DFT results

| Compound | Symmetry | Case | Method | Remark | Result |
|---|---|---|---|---|---|
| Ge3Si2O(PO4)6 | P-31c | holes | r2SCAN+SOC | The holes are so heavy that they may hop rather than move in bands, which the calculation assumes | Seebeck coefficient at 900 K and a carrier concentration of 1e+18 cm⁻³ 816 μV K⁻¹; Seebeck coefficient at 900 K and a carrier concentration of 1e+19 cm⁻³ 617 μV K⁻¹; Seebeck coefficient at 900 K and a carrier concentration of 1e+20 cm⁻³ 419 μV K⁻¹; Seebeck coefficient at 900 K and a carrier concentration of 1e+21 cm⁻³ 220 μV K⁻¹ |
| monoclinic strontium bismuth scandium oxide (Sr2BiScO6) | No. 14 | free carriers (electrons) | r2SCAN+SOC | - | Seebeck coefficient at 900 K and a carrier concentration of 1e+18 cm⁻³ -682 μV K⁻¹; Seebeck coefficient at 900 K and a carrier concentration of 1e+19 cm⁻³ -484 μV K⁻¹; Seebeck coefficient at 900 K and a carrier concentration of 1e+20 cm⁻³ -291 μV K⁻¹; Seebeck coefficient at 900 K and a carrier concentration of 1e+21 cm⁻³ -124 μV K⁻¹ |
| monoclinic calcium niobium nitride (Ca2NbN3) | No. 15 | free carriers (electrons) | r2SCAN+SOC | - | Seebeck coefficient at 900 K and a carrier concentration of 1e+18 cm⁻³ -638 μV K⁻¹; Seebeck coefficient at 900 K and a carrier concentration of 1e+19 cm⁻³ -440 μV K⁻¹; Seebeck coefficient at 900 K and a carrier concentration of 1e+20 cm⁻³ -248 μV K⁻¹; Seebeck coefficient at 900 K and a carrier concentration of 1e+21 cm⁻³ -93 μV K⁻¹ |
| orthorhombic ordered AgTe0.5S0.5 | No. 36 | free carriers (electrons) | r2SCAN+SOC | The undoped crystal's own electrons and holes change the coefficient by 10 μV/K or more up to 10²⁰ per cm³ at 300 K, up to 10²¹ at 600 K and up to 10²¹ at 900 K, and the second set's often at heavier doping and lower temperature too. Those values hang on the overlap, and on giving electrons and holes the same relaxation time. r2SCAN can close a real gap. HSE06 gives these bands no gap | Seebeck coefficient at 900 K and a carrier concentration of 1e+18 cm⁻³ -37 μV K⁻¹; Seebeck coefficient at 900 K and a carrier concentration of 1e+19 cm⁻³ -37 μV K⁻¹; Seebeck coefficient at 900 K and a carrier concentration of 1e+20 cm⁻³ -40 μV K⁻¹; Seebeck coefficient at 900 K and a carrier concentration of 1e+21 cm⁻³ -45 μV K⁻¹ |
| rhombohedral bismuth indium telluride (BiInTe2) | No. 160 | valence-band holes | r2SCAN+SOC | The undoped crystal's own electrons and holes change the coefficient by 10 μV/K or more up to 10²⁰ per cm³ at 300 K, up to 10²⁰ at 600 K and up to 10²⁰ at 900 K, and the second set's often at heavier doping and lower temperature too. Those values hang on the overlap, and on giving electrons and holes the same relaxation time. r2SCAN can close a real gap. HSE06 gives these bands no gap | Seebeck coefficient at 900 K and a carrier concentration of 1e+18 cm⁻³ 13 μV K⁻¹; Seebeck coefficient at 900 K and a carrier concentration of 1e+19 cm⁻³ 19 μV K⁻¹; Seebeck coefficient at 900 K and a carrier concentration of 1e+20 cm⁻³ 66 μV K⁻¹; Seebeck coefficient at 900 K and a carrier concentration of 1e+21 cm⁻³ 93 μV K⁻¹ |
| trigonal ordered CdTe0.5Se0.5 | No. 156 | free carriers (electrons) | r2SCAN+SOC | The undoped crystal's own electrons and holes change the coefficient by 10 μV/K or more up to 10¹⁸ per cm³ at 900 K, and the second set's often at heavier doping and lower temperature too. Those values hang on the gap, and on giving electrons and holes the same relaxation time. r2SCAN usually makes a gap too narrow. HSE06 gives these bands a gap of 0.78 eV | Seebeck coefficient at 900 K and a carrier concentration of 1e+18 cm⁻³ -236 μV K⁻¹; Seebeck coefficient at 900 K and a carrier concentration of 1e+19 cm⁻³ -174 μV K⁻¹; Seebeck coefficient at 900 K and a carrier concentration of 1e+20 cm⁻³ -65 μV K⁻¹ |
| tetragonal Y2Hf2O5S2 | No. 139 | free carriers (electrons) | HSE06+SOC | - | Seebeck coefficient at 900 K and a carrier concentration of 1e+18 cm⁻³ -577 μV K⁻¹; Seebeck coefficient at 900 K and a carrier concentration of 1e+19 cm⁻³ -379 μV K⁻¹; Seebeck coefficient at 900 K and a carrier concentration of 1e+20 cm⁻³ -186 μV K⁻¹; Seebeck coefficient at 900 K and a carrier concentration of 1e+21 cm⁻³ -74 μV K⁻¹ |
| rhombohedral ordered CdSe0.2S0.8 | No. 160 | free carriers (electrons) | HSE06+SOC | - | Seebeck coefficient at 900 K and a carrier concentration of 1e+18 cm⁻³ -408 μV K⁻¹; Seebeck coefficient at 900 K and a carrier concentration of 1e+19 cm⁻³ -218 μV K⁻¹; Seebeck coefficient at 900 K and a carrier concentration of 1e+20 cm⁻³ -76 μV K⁻¹ |
| monoclinic calcium bismuth copper sulfide (CaBiCuS3) | No. 11 | free carriers (electrons) | r2SCAN+SOC | The undoped crystal's own electrons and holes change the coefficient by 10 μV/K or more up to 10¹⁸ per cm³ at 600 K and up to 10¹⁹ at 900 K, and the second set's often at heavier doping and lower temperature too. Those values hang on the gap, and on giving electrons and holes the same relaxation time. r2SCAN usually makes a gap too narrow. HSE06 gives these bands a gap of 1.22 eV | Seebeck coefficient at 900 K and a carrier concentration of 1e+18 cm⁻³ -96 μV K⁻¹; Seebeck coefficient at 900 K and a carrier concentration of 1e+19 cm⁻³ -219 μV K⁻¹; Seebeck coefficient at 900 K and a carrier concentration of 1e+20 cm⁻³ -243 μV K⁻¹; Seebeck coefficient at 900 K and a carrier concentration of 1e+21 cm⁻³ -84 μV K⁻¹ |
| monoclinic ordered SiSe1.5S0.5 | No. 8 | valence-band holes | r2SCAN+SOC | - | Seebeck coefficient at 900 K and a carrier concentration of 1e+18 cm⁻³ 744 μV K⁻¹; Seebeck coefficient at 900 K and a carrier concentration of 1e+19 cm⁻³ 546 μV K⁻¹; Seebeck coefficient at 900 K and a carrier concentration of 1e+20 cm⁻³ 348 μV K⁻¹; Seebeck coefficient at 900 K and a carrier concentration of 1e+21 cm⁻³ 153 μV K⁻¹ |
| monoclinic rubidium aluminum oxide (Rb3AlO3) | No. 12 | valence-band holes | HSE06+SOC | The holes are so heavy that they may hop rather than move in bands, which the calculation assumes | Seebeck coefficient at 900 K and a carrier concentration of 1e+18 cm⁻³ 848 μV K⁻¹; Seebeck coefficient at 900 K and a carrier concentration of 1e+19 cm⁻³ 649 μV K⁻¹; Seebeck coefficient at 900 K and a carrier concentration of 1e+20 cm⁻³ 451 μV K⁻¹; Seebeck coefficient at 900 K and a carrier concentration of 1e+21 cm⁻³ 254 μV K⁻¹ |
| tetragonal Mg2SnSiN4 | No. 121 | valence-band holes | HSE06+SOC | - | Seebeck coefficient at 900 K and a carrier concentration of 1e+18 cm⁻³ 730 μV K⁻¹; Seebeck coefficient at 900 K and a carrier concentration of 1e+19 cm⁻³ 532 μV K⁻¹; Seebeck coefficient at 900 K and a carrier concentration of 1e+20 cm⁻³ 334 μV K⁻¹; Seebeck coefficient at 900 K and a carrier concentration of 1e+21 cm⁻³ 142 μV K⁻¹ |
| tetragonal copper mercury gallium selenide (CuHg2GaSe4) | No. 121 | free carriers (electrons) | r2SCAN+SOC | The undoped crystal's own electrons and holes change the coefficient by 10 μV/K or more up to 10¹⁸ per cm³ at 300 K, up to 10¹⁹ at 600 K and up to 10¹⁹ at 900 K, and the second set's often at heavier doping and lower temperature too. Those values hang on the gap, and on giving electrons and holes the same relaxation time. r2SCAN can close a real gap | Seebeck coefficient at 900 K and a carrier concentration of 1e+18 cm⁻³ -63 μV K⁻¹; Seebeck coefficient at 900 K and a carrier concentration of 1e+19 cm⁻³ -76 μV K⁻¹ |
| orthorhombic ordered Hg0.25Zn0.75S | No. 31 | free carriers (electrons) | r2SCAN+SOC | - | Seebeck coefficient at 900 K and a carrier concentration of 1e+18 cm⁻³ -422 μV K⁻¹; Seebeck coefficient at 900 K and a carrier concentration of 1e+19 cm⁻³ -231 μV K⁻¹; Seebeck coefficient at 900 K and a carrier concentration of 1e+20 cm⁻³ -85 μV K⁻¹ |
| rhombohedral strontium silicofluoride | No. 166 | free carriers (electrons) | HSE06+SOC | - | Seebeck coefficient at 900 K and a carrier concentration of 1e+18 cm⁻³ -548 μV K⁻¹; Seebeck coefficient at 900 K and a carrier concentration of 1e+19 cm⁻³ -351 μV K⁻¹; Seebeck coefficient at 900 K and a carrier concentration of 1e+20 cm⁻³ -167 μV K⁻¹ |
| monoclinic InSb2Se | No. 12 | free carriers (electrons) | r2SCAN+SOC | The undoped crystal's own electrons and holes change the coefficient by 10 μV/K or more up to 10¹⁹ per cm³ at 300 K, up to 10²⁰ at 600 K and up to 10²⁰ at 900 K, and the second set's often at heavier doping and lower temperature too. Those values, of which some even have their sign reversed, hang on the overlap, and on giving electrons and holes the same relaxation time. r2SCAN can close a real gap. HSE06 gives these bands a gap of 0.17 eV | Seebeck coefficient at 900 K and a carrier concentration of 1e+18 cm⁻³ 15 μV K⁻¹; Seebeck coefficient at 900 K and a carrier concentration of 1e+20 cm⁻³ -90 μV K⁻¹; Seebeck coefficient at 900 K and a carrier concentration of 1e+21 cm⁻³ -96 μV K⁻¹ |